Formula, Symmetry, Theory, CIE 1976 lightness, CIELAB a*, Yellowness (b*), Chroma (C*_ab)
YZr2As3, "Immm, orthorhombic", r2SCAN, 65, -1, -5, 5
RbNi4As3, "P4/mmm, tetragonal", r2SCAN, 79, 1, 18, 18
MgZrNi, Cmcm, r2SCAN, 79, 3, 5, 6
Ga7Sn, "Fm-3m, cubic", r2SCAN, 97, 0.00, 0.00, 0.00
CaAu4In, "Cmmm, orthorhombic", r2SCAN, 86, 0.00, 2, 2
ordered TiIn0.5Ga0.5, "P4/mmm, tetragonal", r2SCAN, 75, -1, 3, 3
BaAg2SnGe, "P4/nmm, tetragonal", r2SCAN, 70, 8, 1, 8
CaAu2In4, Cmmm, r2SCAN, 91, 0.00, -1, 1
Nb3Mo3SnSi, "R3, rhombohedral", r2SCAN, 81, 0.00, 2, 2
La2IrZn16, "R3m, rhombohedral", r2SCAN, 83, -1, 1, 2
Ca5Pd2Ag2, "Cmce, orthorhombic", r2SCAN, 80, 0.00, 5, 5
BaPt2As2, "P2_1/m, monoclinic", r2SCAN, 71, 3, 12, 12
NiCu3, "R-3m, rhombohedral", r2SCAN, 85, 0.00, 6, 6
SrPtZn11, "C2/m, monoclinic", r2SCAN, 86, 1, 2, 2
Zr2Ni3Si4, "Cmce, orthorhombic", r2SCAN, 74, 2, 1, 2
ordered HfAsTe0.5S0.5, "Imm2, orthorhombic", r2SCAN, 70, 1, 1, 1
Y2RhAgGa4, "Amm2, orthorhombic", r2SCAN, 76, 3, 4, 5
Hf2TiAgC, P4/mmm, r2SCAN, 74, -2, -2, 3
Ta3PdN, "Cmcm, orthorhombic", r2SCAN, 79, -1, 1, 2
La2MgIr2, "P4/mbm, tetragonal", r2SCAN, 80, 0.00, 0.00, 0.00
MgTiNiCu, "F-43m, cubic", r2SCAN, 79, -7, 11, 13
LaThN2, "R-3m, rhombohedral", r2SCAN, 34, 13, -24, 27
La6CoRhIr2, "R3, rhombohedral", r2SCAN, 75, -1, -1, 1
PdCd2Ga, "P6_3/mmc, hexagonal", r2SCAN, 85, -1, 1, 2
Sc4Mg3Hf, "P4/mmm, tetragonal", r2SCAN, 78, 2, 3, 3
Y2RhGe2, "C2/m, monoclinic", r2SCAN, 72, 2, 0.00, 2
Sr3Pd7Pt2, "R-3m, rhombohedral", r2SCAN, 80, -1, 4, 4
Li6Mg3Tl, "P2_1/m, monoclinic", r2SCAN, 91, -2, 1, 2
Zr2Ir2Sn, "P4/mbm, tetragonal", r2SCAN, 77, 0.00, 2, 2
MgHfSn2, R-3m, r2SCAN, 83, -1, -1, 1
Sr2CaIn2Bi4, C2/m, r²SCAN+rVV10, 72, 1, -7, 7
BaCu2Sb2, "C2/m, monoclinic", r2SCAN, 73, 0.00, 3, 3